DFT results

compound, symmetry, method, energy of formation [eV/atom]
ZnSc2S4, Fd-3m, revPBE, -1.55